Simulation summary

When NiK$_{2}$P$_{2}$ (Cmcm, No. 63) is calculated with HSE06, the computed smallest direct gap is 1.88 eV.

We ran r2SCAN on PbGeO$_{3}$ (R$\bar{3}$, No. 148) and found that its computed smallest direct gap is 3.87 eV.

We ran r2SCAN on PdRb$_{3}$F$_{5}$ (P4bm, No. 100) and found that its computed smallest direct gap is 2.78 eV.

We ran r2SCAN on HgGd$_{2}$Na$_{2}$O$_{5}$ (P2$_{1}$/m, No. 11) and found that its computed smallest direct gap is 3.09 eV.

We ran r²SCAN+U on FeB$_{2}$O$_{3}$F$_{2}$ (Cm, No. 8) and found that its computed smallest direct gap is 3.44 eV.

When ZnHgCs$_{2}$F$_{6}$ (Fm$\bar{3}$m, No. 225) is calculated with HSE06, the computed smallest direct gap is 3.78 eV, the crystallographic density D$_{x}$ is 6.24 g/cc and the signed distance to the hull of all other phases (positive above) is 7 meV/atom.

We ran HSE06 on ZnY$_{2}$O$_{3}$S (P6$_{3}$mc, No. 186) and found that its computed smallest direct gap is 4.68 eV.

When NaIn3F6 (Fm-3m) is calculated with HSE06, the computed smallest direct gap is 4.06 eV.

We ran HSE06 on MnK$_{2}$S$_{2}$ (Ibam, No. 72) and found that its computed smallest direct gap is 3.69 eV.

When BaNaBN$_{2}$ (Cmcm, No. 63) is calculated with PBE, the computed smallest direct gap is 1.75 eV.

When Tl2HgTe2 (Ibam) is calculated with HSE06, the computed smallest direct gap is 0.92 eV.

When β-B$_{2}$O$_{3}$ (Cmc2$_{1}$, No. 36) is calculated with r²SCAN+rVV10, the computed smallest direct gap is 9.66 eV.